{"compound": "rocksalt BaSe", "space_group": "Fm-3m, #225", "method": "DFT-LDA", "volume of the unit cell [Å³]": 273.7, "number of formula units Z": 4}
{"compound": "FeNiSb4", "space_group": "P2/m", "method": "r2SCAN meta-GGA", "volume of the unit cell (6 atoms) [Å³]": 124.9}
{"compound": "Mg-Cu compound MgCu2", "space_group": "P6/mmm, #191", "method": "r2SCAN meta-GGA", "volume of the unit cell [Å³]": 42.18, "number of atoms in the cell": 3}
{"compound": "scandium gallium nitride (Sc4GaN5)", "space_group": "I4/m, #87", "method": "r2SCAN meta-GGA", "volume of the unit cell [Å³]": 220.8, "number of formula units Z": 2, "volume per atom [Å³]": 11.04}
{"compound": "uranium iron arsenide (UFeAs2)", "space_group": "P4/nmm, #129", "method": "MACE-MPA-0 (machine-learned potential)", "volume of the unit cell (8 atoms) [Å³]": 141.3, "volume per atom [Å³]": 17.67}
{"compound": "MgTe", "space_group": "P42/mnm", "method": "PET-MAD-S 1.6+D3(BJ) (machine-learned potential)", "volume of the unit cell [Å³]": 276.7, "number of formula units Z": 4, "volume per atom [Å³]": 34.59}
{"compound": "scandium ruthenium telluride (Sc7Ru2Te2)", "space_group": "Imm2, #44", "method": "r2SCAN meta-GGA", "volume of the unit cell (22 atoms) [Å³]": 484.2}
{"compound": "iridium platinum nickel silicide (IrPt2NiSi4)", "space_group": "Pm, #6", "method": "PET-OMat-S (machine-learned potential)", "volume of the unit cell [Å³]": 115.0, "number of formula units Z": 1}